* AlLiSi2O6 [C2/c], Al on the Li site: r2SCAN with HSE06 band edges emission width at 300 K (hole capture at charge +1) 0.87 eV
* krieselite (Al2GeO4F2), O on the F site: r2SCAN with HSE06 band edges (remark: further charges may be stable) emission width at 300 K (electron capture at charge 0) 0.82 eV
* Cd2Mg2Te3Se [C2], Cd vacancy: r2SCAN+rVV10 with HSE06 band edges (remark: further charges may be stable) emission width at 300 K (electron capture at charge -1) 0.35 eV
* calcium monoaluminate-II, Mg dopant on an Al site, Wyckoff 4e, x = 0.3, y = 0.1, z = 0.89: r2SCAN with HSE06 band edges emission width at 300 K (electron capture at charge 0) 0.83 eV
* GaBiTeO6 [P312], Ga on the Te site: r2SCAN with HSE06 band edges emission width at 300 K (electron capture at charge -2) 0.67 eV
* AgRbSe4 [P2_12_12_1], Cl dopant on a Se site, Wyckoff site 4a, x = 0.19, y = 0.86, z = 0.1: r2SCAN+rVV10 with HSE06 band edges emission width at 300 K (electron capture at charge 0) 0.41 eV
* HfRbF5 [Cmce], F vacancy, 16g site at (0.14, 0.21, 0.29): r2SCAN with HSE06 band edges emission width at 300 K (hole capture at charge 0) 0.87 eV
* RbTiO(PO4) [Pna21], Ba on Rb's site, site 4a at 0.12 0.78 0.25: r2SCAN with HSE06 band edges (remark: further charges may be stable) emission width at 300 K (hole capture at charge 0) 0.73 eV
* double perovskite barium magnesium tungstate [Fm-3m], F dopant on an O site: r2SCAN with HSE06 band edges (remark: further charges may be stable) emission width at 300 K (hole capture at charge 0) 0.69 eV
* β-Si3N4 [P63/m], Cd on Si's site: r2SCAN with HSE06 band edges emission width at 300 K (electron capture at charge -1) 0.64 eV
* rutile titanium(IV) oxide [P4_2/mnm], F dopant on an O site: r2SCAN with HSE06 band edges (remark: further charges may be stable) emission width at 300 K (hole capture at charge 0) 0.59 eV
* IGZO [R3m], Rh dopant on an In site: DD-RSH-CAM (remark: further charges may be stable) emission width at 300 K (electron capture at charge +1) 0.59 eV
* fluorite-type barium difluoride, Mn dopant on a Ba site: r2SCAN with HSE06 band edges emission width at 300 K (electron capture at charge +1) 0.99 eV
* wurtzite aluminium nitride, N vacancy: DD-RSH-CAM emission width at 300 K (electron capture at charge +2) 0.68 eV
* Ag2CaO4 [I4_1/a], Ag vacancy: r2SCAN with HSE06 band edges emission width at 300 K (electron capture at charge +2) 0.44 eV
* CaSiB2O6 [R-3], Be dopant on a B site: r2SCAN with HSE06 band edges (remark: further charges may be stable) emission width at 300 K (electron capture at charge 0) 0.87 eV